Simulation summary

Crystal, Symmetry, System, Method, Remark, Result
hexagonal hafnium aluminum boride HfAlB4, "P6/mmm, #191", -, r2SCAN, -, plasma frequency 5.78 eV; Fermi velocity v_F (rms) 7.40 ×10⁵ m/s; interconnect figure of merit ρλ 12.3 ×10⁻¹⁶ Ω m²; lowest Drude plasma frequency 5.72 eV; ħω_p (max) 5.89 eV; figure of merit ρλ along the optimal transport axis 12.0 ×10⁻¹⁶ Ω m²
Hf2AlN MAX phase, "P6_3/mmc, #194", spin-orbit: if heavy, "the Boltzmann equation for a metal (r2SCAN, scaled by Ziman's formula, with PBEsol's spin-orbit correction)", -, "r2SCAN Ziman electron-phonon resistivity at 77 K, SOC-corrected where applicable 2.46 micro-ohm cm"
tetragonal Sc-Pt-Ga compound ScPt2Ga, "I4/mmm, #139", -, r2SCAN, -, Re(ε) at 633 nm -1.1; imaginary part of the dielectric function at 633 nm 20
BiOI (bismuth(III) oxyiodide), -, "freestanding sheet, isotropic in-plane strain of +1.5%", rSCAN, -, theoretical lowest direct bandgap 2.097 eV
cubic diindium trioxide, -, Si-F pair (Si_In–F_O), HSE06, shallow levels aren't counted, q (only stable state) 2 e
NiPtS2Cl2, P-3m1, (10-16) surface, r2SCAN+rVV10, -, surface formation energy 0.6 J m-2
hexagonal holmium iron antimonide Ho6FeSb2, "P-62m, #189", Mössbauer hyperfine parameters of 121Sb, r2SCAN+rVV10, -, isomer shift at Sb nuclei (InSb standard) 1.80 mm/s; quadrupolar coupling constant at the Sb nucleus 0.92 mm/s; Sb-site V_zz -2.10 ×10²¹ V/m²; quadrupole asymmetry parameter for antimony 0.00
ScMg2Al, Pmmm, -, r2SCAN, -, "ħω_p (intraband, unscreened) 5.05 eV; smallest eigenvalue of the unscreened plasma frequency tensor 4.11 eV; position of the lowest plasmon resonance 12.88 eV; −ε_1/ε_2 at 633 nm 0.17; percentage of solar radiation absorbed by an opaque slab 39 %; visible light transmittance of a 10 nm film 24 %"